We ran r2SCAN on Cu2HgSiSe4 (Pmn21) (remark: signs depend on the cell's orientation) and found that its piezoelectric tensor component e15 is -0.21 C/m2, its piezoelectric tensor component e24 is -0.06 C/m2, its piezoelectric tensor component e31 is -0.11 C/m2, its piezoelectric tensor component e32 is -0.21 C/m2 and its piezoelectric tensor component e33 is 0.24 C/m2. We ran r2SCAN on the lanthanum ruthenium iridium boride LaRu₂IrB₂ (Cmmm, #65) and found that its maximum ρλ over the transport axes is 17.2 ×10⁻¹⁶ Ω m². We ran r2SCAN on CdSc2In (C2/m) and found that its density of states within about 0.4 eV of the Fermi energy is 0.713 states/eV per atom, its G_H is 33.79 GPa, its isotropic Young's modulus in the Voigt–Reuss–Hill (VRH) scheme is 88.01 GPa, its Poisson's ratio ν_H in the Hill approximation is 0.302, its longitudinal wave velocity of the polycrystalline aggregate is 4.470 km s⁻¹ and its transverse acoustic velocity v_T in polycrystalline form is 2.380 km s⁻¹. When CuCr3(PO4)4 (Pm) is calculated with r2SCAN+U, the bulk modulus B_0 is 84 GPa. When non-crystalline Ta₁₇.₆Ti₁₂.₈O₆₉.₆ is calculated with r2SCAN with HSE06's shift (remark: a learned potential made the glass), the calculated Tauc band gap is 4.276 eV and the refractive index (633 nm) is 2.222. We ran r2SCAN on the lanthanum osmium germanide LaOs₂Ge₂ (I4/mmm, #139) and found that its calculated density is 11.69 g/cm³, its signed distance to the hull of all other phases (positive above) is 17 meV per atom, its crystal binding energy relative to isolated atoms is 6.05 eV atom⁻¹ and its density of states at the Fermi level is 0.48 per eV per atom. When ordered Mg₀.₁₂₅Zn₀.₈₇₅O (P3m1, #156) is calculated with DD-r2SCANH with spin-orbit coupling, the calculated bandgap energy is 3.80 eV. We ran r2SCAN on CrCo2Os (Cmcm) and found that its Cr 3d contribution to N(E_F) in states per eV per Cr atom is 0.49, its Co 3d contribution to N(E_F) in states per eV per Co atom is 0.45 and its Os 5d contribution to N(E_F) in states per eV per Os atom is 0.51. When the francium nickel vanadium sulfide Fr₂NiVS₄ (Fddd, #70) is calculated with r2SCAN+rVV10 shifted to the HSE06 gap, the index of refraction for a-polarized light (589 nm) is 2.61, the index of refraction along b at a wavelength of 589 nm is 2.19 and the refractive index at 589 nm for light polarized along c is 2.26. When the barium chromium sulfide BaCr₂S₄ (Pmmn, #59) is calculated with r2SCAN, the average on-site force constant of Ba is 75 N/m, the average on-site force constant of Cr is 185 N/m and the average on-site force constant of S is 128 N/m. We ran r2SCAN+rVV10 on amorphous Zr55Hf21Ba17Sc7 oxide (remark: a learned potential made the glass) and found that its harmonic specific heat at 100 K is 0.162 J/g·K, its harmonic specific heat at 150 K is 0.242 J/g·K, its harmonic specific heat at 200 K is 0.303 J/g·K, its harmonic specific heat at 250 K is 0.347 J/g·K, its harmonic specific heat at room temperature is 0.378 J/g·K and its harmonic specific heat at 400 K is 0.418 J/g·K. When the 119Sn Mössbauer spectrum of LiIrSn4 (I4/mcm) is calculated with r2SCAN, the Sn isomer shift δ (vs. CaSnO₃ or SnO₂) is 2.13 mm/s, the QS(Sn) is 0.60 mm/s, the tin electric field gradient (V_zz) is -6.41 ×10²¹ V/m² and the asymmetry parameter η of the Sn EFG tensor is 0.90. We ran HSE06 on a Sn dopant on an Al site (next to 6 Al and 6 Cu) in Cu₃Al₄ intermetallic (R3̄m, #166) (6.25% Sn doping) and found that its density of states within about 0.4 eV of the Fermi energy is 0.264 states/eV per atom. When FrPtTl intermetallic (C2/m, #12) is calculated with r2SCAN, the imaginary dielectric function ε_2 (interband only) at 0.5 eV is 16, the imaginary dielectric function ε_2 (interband only) at 0.75 eV is 14, the imaginary dielectric function ε_2 (interband only) at 1 eV is 13, the imaginary dielectric function ε_2 (interband only) at 1.25 eV is 19, the imaginary dielectric function ε_2 (interband only) at 1.5 eV is 15 and the imaginary dielectric function ε_2 (interband only) at 2 eV is 12. We ran r2SCAN+U+rVV10 shifted to the HSE06 gap on CsHg2MnBr8 (P-1) and found that its n_∞ is 2.20, its clamped-ion dielectric permittivity ε(∞) is 4.85, its refractive index at a wavelength of 589 nm is 2.20, its zero-frequency electronic birefringence Δn(0) is 0.205, its birefringence at a wavelength of 589 nm is 1.044 and its threshold energy for direct absorption of 1 per micrometer is 1.49 eV. When rhombohedral CuAlO₂ (011̄2) with an orthorhombic LaInO₃ (001) overlayer is calculated with r2SCAN+rVV10 with HSE06 band edges, the valence band offset ΔE_v (positive if lower in CuAlO₂) is -1.70 eV and the conduction band offset ΔE_c (positive if lower in CuAlO₂) is -0.85 eV. When InOBr (Pmmn, #59) is calculated with r2SCAN+rVV10, the Pugh's ductility index (B/G) is 1.66, the speed of sound (longitudinal) is 3.50 km s⁻¹, the speed of sound (transverse waves) is 2.02 km s⁻¹, the mean sound speed is 2.25 km s⁻¹, the Debye temperature (Θ_D) is 242 K and the minimum lattice thermal conductivity κ_min is 0.55 W m-1 K-1. We ran r2SCAN+rVV10 on Tl2UBr5Cl (I4mm) and found that its distance to the convex hull is 64 meV per atom, its crystal binding energy relative to isolated atoms is 3.52 eV atom⁻¹, its calculated density is 5.98 g/cm³ and its DFT+SOC formation energy is -1.355 eV atom⁻¹. We ran r2SCAN on FeIr intermetallic (C2/m, #12) and found that its intraband plasma frequency is 3.69 eV, its root mean square (RMS) electron velocity on the Fermi surface is 3.02 ×10⁵ m/s, its ρ_0 × λ is 11.8 ×10⁻¹⁶ Ω m², its lowest Drude plasma frequency is 2.38 eV, its ω_p,max is 5.21 eV and its resistivity × MFP along the best axis is 6.07 ×10⁻¹⁶ Ω m². When a random alloy of LaCo0.75Ru0.25Si (P4/nmm) is calculated with r2SCAN+rVV10, the ⟨d_NN(Co–Si)⟩ is 2.33 angstrom and the ⟨d_NN(Ru–Si)⟩ is 2.39 angstrom. We ran r2SCAN+rVV10 on ZrK₂TeS₂ (Cmcm, #63) and found that its Bader volume averaged over K sites is 22.7 Å³, its Bader volume averaged over Zr sites is 14.4 Å³, its Bader volume averaged over Te sites is 56.9 Å³ and its Bader volume averaged over S sites is 33.5 Å³. When Mg₆In₈Ga intermetallic (R3̄, #148) is calculated with r2SCAN, the elastic constant C11 is 60.8 GPa, the elastic constant C12 is 30.2 GPa, the elastic constant C13 is 31.9 GPa, the elastic constant C33 is 64.7 GPa, the elastic constant C44 is 10.8 GPa and the elastic constant C14 is -1.1 GPa. We ran r2SCAN on Ta2O5 (Cm) and found that its elastic shear modulus is 79.0 GPa, its Young's modulus (Y) is 201 GPa, its lateral contraction ratio ν is 0.27, its calculated density is 8.20 g/cm³, its K is 147 GPa and its A^U is 0.53. In the lab, Ta2O5 (phase not stated) shows a shear modulus of 58 GPa (effective C44 of textured sputtered film, surface acoustic waves), a Young's modulus of 133 GPa (film, dual ion beam sputtered), a Poisson's ratio of 0.23 (deposited film) and a density of 8.2 g/cm³ (given as specific gravity). We ran r2SCAN on the chromium gallium nitride Cr₂GaN (P6₃/mmc, #194) and found that its elastic constant C11 is 274 GPa, its elastic constant C12 is 78.1 GPa, its elastic constant C13 is 86.4 GPa, its elastic constant C33 is 321 GPa and its elastic constant C44 is 128 GPa.